DFT results

HgZn4S5 [R3m]
functional: r2SCAN+rVV10
bulk modulus: 76 GPa

Y6RuPd5 [Cmmm]
functional: r2SCAN
bare Drude plasma energy: 5.12 eV
minimum Drude plasma frequency over polarization directions: 4.98 eV
lowest plasmon energy: 11.28 eV
plasmonic figure of merit −ε′/ε″ at 633 nm: 0.41
solar absorptivity of the opaque material: 39 %
visible light transmission (VLT) through a 10 nm film: 40 %

NbMoRhIr [Pmmm]
functional: r2SCAN
small-sphere absorption in water over the 400–700 nm range: 8.0 μm²/μm³
small-sphere absorption in water over the 700–1350 nm range: 4.6 μm²/μm³

Li5Ca7Sn11 [Cmcm]
functional: r2SCAN
interband ε2 at 0.5 eV: 12
interband ε2 at 0.75 eV: 9.4
interband ε2 at 1 eV: 11
interband ε2 at 1.25 eV: 14
interband ε2 at 1.5 eV: 14
interband ε2 at 2 eV: 18